Calculated properties

crystal & space group & system & functional & result \\
\hline
LuS2 & C2/m & temperature: 300 & r²SCAN & phonon thermal conductivity κph in the direction where it is highest, from the Boltzmann equation with r2SCAN at 300 K 6.64 W/m-K; κL (avg., isotopically pure, 300 K, r2SCAN-BTE) 4.83 W/m-K; four-phonon scattering fraction for heat-carrying modes at 300 K from the Boltzmann transport equation with r2SCAN 15.9 %; phonon MFP at 50% of cumulative κL at 300 K from the Boltzmann transport equation with r2SCAN 19.5 nm; κL along a at 300 K (BTE, r2SCAN) 1.52 W/m-K; κph(300 K) parallel to b from the Peierls–Boltzmann equation at the r²SCAN level 6.37 W/m-K \\
ZnAu3Mn & P21/m & - & r²SCAN & absolute value of the spin moment μS at the Mn site (SOC included) 4.17 Bohr magnetons \\
zincblende GaAs & F-43m & +6.75% shear deformation between [001] and [110] & PBEsol+D3 & lowest zone-center optical phonon frequency (negative if imaginary) 263.9 cm-1 \\
WS2/MoS2 vdW heterojunction & - & - & r2SCAN+rVV10 & interlayer binding energy 17.9 meV Å⁻²; interlayer distance 3.40 Å; interfacial dipole -0.0200 eV \\